DFT results

- monoclinic CaN (C2/m, monoclinic): r²SCAN shifted to the HSE06 gap calculated absorption onset relative to the band gap 0.01 eV, direct absorption edge (α = 10 μm⁻¹) 1.49 eV, linear absorption coefficient (direct transitions, 589 nm) 22 per μm, maximum theoretical PV efficiency for a 0.5-micrometer-thick absorber (direct absorption only) 32.6 %
- trigonal NaAgPdF$_{6}$ (P-31c, trigonal): r²SCAN shifted to the HSE06 gap calculated absorption onset relative to the band gap 0.08 eV, direct absorption edge (α = 10 μm⁻¹) 2.41 eV, linear absorption coefficient (direct transitions, 589 nm) 0.00 per μm, maximum theoretical PV efficiency for a 0.5-micrometer-thick absorber (direct absorption only) 15.7 %
- Zn4MnOS4 (Cm): r²SCAN shifted to the HSE06 gap calculated absorption onset relative to the band gap 0.06 eV, direct absorption edge (α = 10 μm⁻¹) 3.86 eV, linear absorption coefficient (direct transitions, 589 nm) 0.00 per μm, maximum theoretical PV efficiency for a 0.5-micrometer-thick absorber (direct absorption only) 9.0 %
- CeAgCl5 (C2/c): r²SCAN+rVV10 shifted to the HSE06 gap calculated absorption onset relative to the band gap 0.11 eV, direct absorption edge (α = 10 μm⁻¹) 2.39 eV, linear absorption coefficient (direct transitions, 589 nm) 0.00 per μm, maximum theoretical PV efficiency for a 0.5-micrometer-thick absorber (direct absorption only) 17.4 %